Crystal, Space group, Case, Theory, Surface energy γ̄ (mean of top and bottom surfaces) [J/m^2], Mean tensile surface stress τ (in-plane average) [N/m]
RhSr8Si2O14(20-1) surface, "C2, no. 5", terminated by O over SiO, r²SCAN, 1.05, 0.9